Simulation summary

r2SCAN+rVV10 gives tantalum dioxide (100) (P42/mnm) with a tungsten (110) (Pm-3n) overlayer a W_sep of 2.82 J m-2, a minimum interfacial distance of 1.99 Å and a ΔΦ (W relative to TaO2) of -0.31 eV.